We ran r2SCAN with HSE06 band edges on Ir on ZnO(10-10) (remark: this method failed its lab check) and found that its electron injection barrier is 0.44 eV and its hole injection barrier is 2.06 eV. In experiments on Ir on ZnO, the Schottky barrier for electrons is 0.69 eV ((0001) face, Zn-terminated, n-type).

When TcF6 [Pnma] is calculated with r2SCAN+rVV10, the E above hull is 0.0 meV/atom, the cohesion energy is 3.89 eV per atom and the theoretical density is 3.84 g/cm3. Experimentally, TcF6 (Im-3m) has a density of 3.02 g/cm³.